Simulation summary

Calculations on ZnCs2F4 (space group I4/mmm) (at the lattice parameters of Fr2ZnF4) with r2SCAN yield a lowest optical phonon frequency at Γ (imaginary shown as negative) of 59.33 1/cm, a direction-averaged optical dielectric constant of 2.349, an orientationally averaged refractive index in the long-wavelength limit of 1.533 and a double refraction (n_e − n_o) of -0.016.
Calculations on PbSrSO6 (space group P312) with vdW-DF2 yield a lowest optical phonon frequency at Γ (imaginary shown as negative) of 52.95 1/cm.
With r²SCAN+D3(BJ), we obtain for GaHgF4 (space group P-1) a lowest optical phonon frequency at Γ (imaginary shown as negative) of 32.89 1/cm.
Calculations on Cd2Si2AsP3 (space group C2) with PBEsol yield a lowest optical phonon frequency at Γ (imaginary shown as negative) of 57.81 1/cm.
Calculations on Pb4GeSn3 (space group Cmm2) ([001] axis strained by +3.6%, remaining dimensions unchanged) with r2SCAN yield a lowest optical phonon frequency at Γ (imaginary shown as negative) of 17.80 1/cm.
Calculations on Pt3Ti2ZrSi3 (space group P3m1) (-1% isotropic strain within the (0001) plane) with PBEsol yield a lowest optical phonon frequency at Γ (imaginary shown as negative) of 75.89 1/cm, a direction-averaged optical dielectric constant of 17.51 and an orientationally averaged refractive index in the long-wavelength limit of 4.184.
Calculations on Ba2CuAgCd2S5 (space group Cm) (+0.75% biaxial strain in the (001) plane) with PBEsol yield a lowest optical phonon frequency at Γ (imaginary shown as negative) of 41.08 1/cm.
Calculations on AlFeMnMo (space group F-43m) with PBEsol yield a lowest optical phonon frequency at Γ (imaginary shown as negative) of 194.9 1/cm.
With r2SCAN, we obtain for AuK2Br2Cl2 (space group Cmmm) (-1% isotropic strain within the (001) plane) a lowest optical phonon frequency at Γ (imaginary shown as negative) of 48.51 1/cm.
Calculations on ZnPtHfMg (space group F-43m) with PBEsol yield a lowest optical phonon frequency at Γ (imaginary shown as negative) of 96.66 1/cm, an e-ph coupling constant of 0.559 and a mean free path of electrons at 300 K of 4.578 nm.
Calculations on Sn2CuAu2Co (space group Immm) ([100] axis strained uniaxially by -1.5%) with PET-OMat-S (machine-learned potential) (remark: not the ground state) yield a lowest optical phonon frequency at Γ (imaginary shown as negative) of 49.07 1/cm.
Calculations on Sn2ZrS3Se3 (space group R3) with r²SCAN+D3(BJ) yield a lowest optical phonon frequency at Γ (imaginary shown as negative) of 63.68 1/cm.
Calculations on NbTe2Br2 (space group P-1) with rVV10 yield a lowest optical phonon frequency at Γ (imaginary shown as negative) of 55.66 1/cm.
Calculations on GaZn2Ag4Mg (space group P4/mmm) with MACE-MPA-0 (machine-learned potential) (remark: doubtful: it relaxed to a cell whose proportions differ from the given one's by over 8%) yield a lowest optical phonon frequency at Γ (imaginary shown as negative) of 30.47 1/cm.
Calculations on MoKCs2F6 (space group Fm-3m) with r2SCAN yield a lowest optical phonon frequency at Γ (imaginary shown as negative) of 45.16 1/cm.
With PBEsol, we obtain for BaCaIn2Al2Te8 (space group P422) a lowest optical phonon frequency at Γ (imaginary shown as negative) of 38.40 1/cm.